{"formula": "BiLuO4", "sg": "#15", "xc": "r2SCAN", "volume [Å³/atom]": 12.7}